compound  symmetry  system  functional  remark  result
Cs2LiTi3F12  No. 166  -  r2SCAN+U shifted to the HSE06 gap  -  long-wavelength index of refraction 1.51; ε_inf 2.27; real part of the complex refractive index at 589 nm 1.52; long-wavelength birefringence 0.052; birefringence at a wavelength of 589 nm 0.053; Abbe number 53
CsCl-type rhodium aluminide  -  -1.5% (001) biaxial strain  PBEsol+DMFT  -  largest local d moment surviving at long times in the paramagnet 0.051 Bohr magnetons; maximum equal-time d-shell moment 1.117 Bohr magnetons; mass enhancement m*/m 1.080
Cu(001) on LiNbO3(11−20) (lithium niobate structure)  -  -  r2SCAN+rVV10 with HSE06 band edges  -  Ec − EF at the interface 0.63 eV
CuZn2GaS4  I-42m  Si on Ga's site, in the growth that favours it most  r2SCAN with HSE06 band edges  -  formation energy ΔEf with the Fermi level at the center of the bandgap 0.55 eV
Sr2Pb2HoCu3O8  P21/c  -  r2SCAN+U  -  average Bader volume of Sr 16.6 Å^3; average Bader volume of Pb 22.4 Å^3; average Bader volume of Ho 12.3 Å^3; average Bader volume of Cu 11.4 Å^3; average Bader volume of O 13.1 Å^3
MnGaSi  No. 139  -  SevenNet-0 (machine-learned potential)  -  volume per atom 13.6 Å3/atom
Hf4PS5  No. 12  -  r²SCAN  -  ε2 at 0.5 eV excluding the intraband (Drude) term 6.1; ε2 at 0.75 eV excluding the intraband (Drude) term 1.6; ε2 at 1 eV excluding the intraband (Drude) term 8.4; ε2 at 1.25 eV excluding the intraband (Drude) term 13; ε2 at 1.5 eV excluding the intraband (Drude) term 8.6; ε2 at 2 eV excluding the intraband (Drude) term 11
CoTiV4O12  No. 5  -  r2SCAN+U shifted to the HSE06 gap  -  calculated offset of the absorption onset above the band gap 0.21 eV; direct absorption edge (α = 10 μm⁻¹) 4.16 eV; 589 nm absorption coefficient due to k-conserving transitions 0.00 per μm; ideal solar conversion efficiency of a 0.5 micron thick PV cell without phonon-assisted absorption 9.3 %
Rb2Tl2PbBr6  No. 12  -  r2SCAN shifted to the HSE06 gap+SOC  -  n(589 nm) at 33° from c 2.04; index of refraction at 589 nm along a principal axis tilted 53° from a 2.13; real part of the refractive index for E ∥ b at 589 nm 2.13
ZnGa2Te3Se  No. 1  holes  r2SCAN+SOC  -  thermoelectric power (TEP) at 300 K with doping of 1e+18 per cubic centimetre 398 μV/K; thermoelectric power (TEP) at 300 K with doping of 1e+19 per cubic centimetre 216 μV/K; thermoelectric power (TEP) at 300 K with doping of 1e+20 per cubic centimetre 102 μV/K; thermoelectric power (TEP) at 300 K with doping of 1e+21 per cubic centimetre 41 μV/K
Na2Th(PO4)2  C2/c  -  r²SCAN  -  ΔEf -2.90 eV/atom
LaZnGe  No. 187  -  r²SCAN  -  density of states at the Fermi energy 0.56 per eV per atom
Zr6Sn2P  P-62m  -  r²SCAN  -  Zr 4d partial density of states at the Fermi level per eV per Zr atom 0.41; Sn 5s partial density of states at the Fermi level per eV per Sn atom 0.003; Sn 5p partial density of states at the Fermi level per eV per Sn atom 0.11; P 3p partial density of states at the Fermi level per eV per P atom 0.029
Pd8Sn3  No. 12  -  HSE  -  volume per atom 16.2 Å3/atom
Ca3La3(BO3)5  No. 186  -  r²SCAN  -  powder SHG coefficient 0.69 pm/V; d_max for E(2ω) ∥ E(ω) 1.64 pm/V; Miller's delta 0.049 pm/V
C2H2BrN3Zn  No. 14  holes  HSE06+SOC  The holes are so heavy that they may hop rather than move in bands, which the calculation assumes  thermoelectric power (TEP) at 900 K with doping of 1e+18 per cubic centimetre 827 μV/K; thermoelectric power (TEP) at 900 K with doping of 1e+19 per cubic centimetre 629 μV/K; thermoelectric power (TEP) at 900 K with doping of 1e+20 per cubic centimetre 430 μV/K; thermoelectric power (TEP) at 900 K with doping of 1e+21 per cubic centimetre 230 μV/K